Calculated properties

An O_i⁰ center in potassium silver titanium sulfide (K2Ag2TiS4) (space group C222, #21) (36 atoms per supercell, pure elements as reference) was studied in r²SCAN+rVV10 (remark: doubtful: it includes the strain energy of another functional's geometry), where its E_form equals -0.83 eV.
Within GGA-PBEsol, an Ag_Pd⁰ center in PdAg3 intermetallic (space group Pmmn, #59) (32-site supercell, μ_Pd at the Pd-rich limit) is found to have an E_form of 0.21 eV.
A neutral S vacancy in BaAgSF (space group P4/nmm) (S-rich) was studied in r²SCAN, where its E_form equals 2.51 eV.
Within r²SCAN, a V_Ta⁰ center (13-fold site) in tantalum antimonide (Ta5Sb4) (space group I4/m, #87) (27-site supercell, μ_Sb at the Sb-rich limit) is found to have an E_form of 1.43 eV.
A V_Rh⁰ center (4-fold site) in silver rhodium selenide (AgRh5Se8) (space group I-4m2, #119) (28 atoms per supercell, pure elements as reference) was studied in PET-MAD-S 1.6 (machine-learned potential), where its E_form equals 0.90 eV.
A neutral Al vacancy in YNiAl4Ge2 (space group R-3m) (site 6c at 0 0 0.42, Al-rich) was studied in r²SCAN, where its E_form equals 2.58 eV.
A V_Sb⁰ center (site 2 of 8) in ordered In0.5Ga0.375Al0.125Sb (space group Pm, #6) (32 atoms per supercell, pure elements as reference) was studied in PBEsol+D3(BJ) (remark: doubtful: it includes the strain energy of another functional's geometry), where its E_form equals 2.56 eV.
A V_Ni⁰ center in MgNi2Bi4 intermetallic (space group Cmcm, #63) (Ni-rich chemical potential, lattice site 4c, frac. coords. [0, 0.4, 0.25]) was studied in r²SCAN+rVV10, where its E_form equals 0.62 eV.
A V_Pt⁰ center in platinum germanide (PtGe2) (space group P-1, #2) (36-site supercell, μ_Ge at the Ge-rich limit) was studied in GGA-PBEsol, where its E_form equals 1.63 eV.
A V_Ni⁰ center in hexagonal NiSe (in the nickel-rich limit) was studied in r²SCAN, where its E_form equals 0.46 eV.
A V_B⁰ center (site 2 of 2) in GaB4P5 (space group Imm2, #44) (30 atoms per supercell, pure elements as reference) was studied in r²SCAN+D3(BJ), where its E_form equals 4.00 eV.
A neutral Ga vacancy in MgPd2Ga (space group P4/mmm) (32-atom cell, from the pure elements) was studied in HSE (remark: doubtful: it includes the strain energy of another functional's geometry), where its E_form equals 1.97 eV.
A V_Al⁰ center in zirconium aluminum carbide (Zr4AlC3) (space group P6_3/mmc, #194) (in the aluminum-rich limit) was studied in r²SCAN, where its E_form equals 2.44 eV.
Within r²SCAN, a V_As⁰ center in YZnAsO (space group P4/nmm, #129) (in the arsenic-rich limit) is found to have an E_form of 2.36 eV.
Within HSE, a V_I⁰ center (next to 3 In, 1 Rb and 2 Tl) in rubidium thallium indium iodide (RbTlIn2I4) (space group P2/m, #10) (32 atoms per supercell, pure elements as reference) is found to have an E_form of 2.85 eV.
Within PET-OMat-S (machine-learned potential), a V_Se⁰ center (site 5 of 5) in ordered Hg0.375Zn0.625S0.375Se0.625 (space group P3m1, #156) (48 atoms per supercell, pure elements as reference) is found to have an E_form of 3.37 eV.
A V_Te⁰ center in SnSb2Te4 (space group R-3m, #166) (Te-rich chemical potential, lattice site 6c, frac. coords. [0, 0, 0.13]) was studied in r²SCAN+rVV10, where its E_form equals 1.69 eV.
Within optPBE-vdW, a V_Pd⁰ center in MoPd2 intermetallic (space group I4/mmm, #139) (27-site supercell, μ_Pd at the Pd-rich limit) (remark: doubtful: it includes the strain energy of another functional's geometry) is found to have an E_form of 1.84 eV.
Within r²SCAN, a He_i⁰ center in Ca2AuGa intermetallic (space group Fm-3m, #225) (32 atoms per supercell, pure elements as reference) is found to have an E_form of 1.73 eV.
Within OFR2, a neutral Rh vacancy (4-fold site) in LaRh6Si3Sb (space group P-6m2) (33-atom cell, from the pure elements) (remark: doubtful: it includes the strain energy of another functional's geometry) is found to have an E_form of 1.11 eV.
A neutral O vacancy (site 2 of 8) in Sr3CaSn4O12 (space group Pm) (40-atom cell, from the pure elements) was studied in PBEsol+D3(BJ) (remark: doubtful: it includes the strain energy of another functional's geometry), where its E_form equals 4.48 eV.
A neutral W vacancy in TaW7 (space group R-3m) (site 18h at 0.17 0.83 0.46, W-rich) was studied in r²SCAN, where its E_form equals 4.14 eV.
A neutral O vacancy in Sr2Ti6O13 (space group C2/m) (site 2a at 0 0 0, O-rich) was studied in r²SCAN+U, where its E_form equals 5.73 eV.
A Se_Ag⁰ center (site 2 of 2) in Rb2Ag2ZrSe2Te2 (space group C2, #5) (36 atoms per supercell, pure elements as reference) was studied in HSE (remark: doubtful: it includes the strain energy of another functional's geometry), where its E_form equals 1.71 eV.
Within DFT-LDA, a Te_i⁰ center in ordered CdS0.5Te0.5 (space group P3m1, #156) (36 atoms per supercell, pure elements as reference) (remark: doubtful: it includes the strain energy of another functional's geometry) is found to have an E_form of 1.01 eV.
Within HSE, a V_Nb⁰ center (site 2 of 2) in ordered HfTa0.5Nb1.5C3 (space group P-3m1, #164) (48 atoms per supercell, pure elements as reference) (remark: doubtful: it includes the strain energy of another functional's geometry) is found to have an E_form of 5.51 eV.
Within r²SCAN+SOC, a S_i⁰ center in Y6BS5 (space group C2/m, #12) (36 atoms per supercell, pure elements as reference) (remark: doubtful: it includes the strain energy of another functional's geometry) is found to have an E_form of 0.96 eV.
An Ir_Y⁰ center in YIrZn4 intermetallic (space group F-43m, #216) (24 atoms per supercell, pure elements as reference) was studied in HSE (remark: doubtful: it includes the strain energy of another functional's geometry), where its E_form equals 3.68 eV.
Within r²SCAN+rVV10, a V_Ag⁰ center in kesterite Ag2ZnSnTe4 (in the silver-rich limit) is found to have an E_form of 0.36 eV.
Within r²SCAN, a V_Se⁰ center in β-Ga2Se3 (4a position, fractional coordinates 0.13, 0.41, 0.36, selenium-rich environment) is found to have an E_form of 1.69 eV.
A V_Se⁰ center (site 1 of 4) in ordered Ga0.5Al0.5Te0.5Se0.5 (space group P3m1, #156) (48 atoms per supercell, pure elements as reference) was studied in r²SCAN+D3(BJ)-ATM, where its E_form equals 3.57 eV.
Within r²SCAN, a V_Si⁰ center in zircon-type ZrSiO4 (in the silicon-rich limit) is found to have an E_form of 13.54 eV.